Calculated properties

Sc4Si7 (P-6m2), wavelength: 633, thickness: 10 by PBEsol, from the optical spectrum => intraband plasma frequency 2.88 eV